| crystal | symmetry | method | remark | lowest photon energy with direct absorption coefficient α_dir ≥ 1 μm⁻¹ [eV] | computed absorption edge offset above E_g [eV] | lowest photon energy with direct absorption coefficient α_dir ≥ 10 μm⁻¹ [eV] | direct absorption coefficient at 589 nm [per μm] | ideal solar cell efficiency η (thickness L = 0.5 μm, direct absorption) [%] |
|---|---|---|---|---|---|---|---|---|
| Na2LiGaBr4 | Imma | r²SCAN+rVV10 shifted to the HSE06 gap | - | 3.93 | 0.11 | 4.46 | 0.00 | 0.1 |
| CrZrF6 | I4/mmm | r²SCAN+U shifted to the HSE06 gap | - | 3.94 | 0.20 | 5.83 | 0.00 | 0.1 |
| KZr2(PO4)3 | R-3c | r²SCAN shifted to the HSE06 gap | - | 6.46 | 0.17 | 6.60 | 0.00 | 0.0 |
| K2ZnSnO4 | I-4, tetragonal | r²SCAN shifted to the HSE06 gap | - | 3.50 | 0.04 | 4.30 | 0.00 | 1.2 |
| Sn2(BF4)F3 | Pnma | r²SCAN+rVV10 shifted to the HSE06 gap | - | 5.44 | 0.03 | 5.69 | 0.00 | 0.0 |
| C12H10CuN12 | P-1, triclinic | r²SCAN+rVV10 shifted to the HSE06 gap | - | 4.66 | 0.89 | 4.78 | 0.00 | 0.0 |
| FrBaNbS4 | P21/m | r²SCAN+rVV10 shifted to the HSE06 gap | - | 3.31 | 0.13 | 3.66 | 0.00 | 2.0 |
| CsCu2ICl2 | P21/m | r²SCAN+rVV10 shifted to the HSE06 gap | - | 4.00 | 0.41 | 4.60 | 0.00 | 0.3 |
| Sr2BrClF2 | P4mm, tetragonal | r²SCAN shifted to the HSE06 gap | - | 7.17 | 0.29 | 7.68 | 0.00 | 0.0 |
| Cs2SrH2Cl2 | I4/mmm, tetragonal | r²SCAN+rVV10 shifted to the HSE06 gap | - | 4.75 | 0.01 | 5.41 | 0.00 | 0.0 |
| C14H12O4S | Cc, monoclinic | r²SCAN+rVV10 shifted to the HSE06 gap | - | 3.56 | 0.03 | 3.59 | 0.00 | 1.0 |
| LiAg5Cl6 | C2/m, monoclinic | r²SCAN shifted to the HSE06 gap | - | 4.39 | 1.69 | 4.76 | 0.00 | 0.2 |
| CuSeO4 | C2/c, monoclinic | r²SCAN shifted to the HSE06 gap | - | 4.60 | 0.70 | 4.76 | 0.00 | 0.0 |
| C6H7N3O | C2/c, monoclinic | r²SCAN+rVV10 shifted to the HSE06 gap | - | 4.13 | 0.02 | 4.30 | 0.00 | 0.0 |
| KNd(NH2)4 | C2/c, monoclinic | r²SCAN shifted to the HSE06 gap | 4f levels left out | 4.32 | 0.21 | 5.46 | 0.00 | 0.0 |
| B8O | Pm, monoclinic | r²SCAN shifted to the HSE06 gap | - | 3.62 | 0.75 | 4.64 | 0.00 | 1.1 |
| C2H2AgN3 | P-1, triclinic | r²SCAN+rVV10 shifted to the HSE06 gap | - | 5.22 | 0.25 | 5.86 | 0.00 | 0.0 |
| K2ZnS2 | Ibam, orthorhombic | r²SCAN+rVV10 shifted to the HSE06 gap | - | 3.95 | 0.04 | 4.75 | 0.00 | 0.1 |
| C12H8N2O9P2VZn2 | P-1, triclinic | r²SCAN+rVV10 shifted to the HSE06 gap | - | 4.78 | 1.49 | 4.88 | 0.00 | 0.2 |
| C15H16N2O4S | P-1, triclinic | r²SCAN+rVV10 shifted to the HSE06 gap | - | 4.25 | 0.03 | 4.51 | 0.00 | 0.0 |
| AgC4O2Br2 | P21/c, monoclinic | r²SCAN+rVV10 shifted to the HSE06 gap | - | 4.14 | 0.13 | 4.21 | 0.00 | 0.0 |
| RbK2CdCl5 | Immm, orthorhombic | r²SCAN+rVV10 shifted to the HSE06 gap | - | 5.37 | 0.34 | 6.09 | 0.00 | 0.0 |
| Li2CdGeBr6 | R3, rhombohedral | r²SCAN+rVV10 shifted to the HSE06 gap | - | 3.65 | 0.24 | 3.69 | 0.00 | 0.7 |
| CsK2PdF5 | P4/mbm, tetragonal | r²SCAN shifted to the HSE06 gap | - | 5.24 | 0.57 | 7.34 | 0.00 | 0.0 |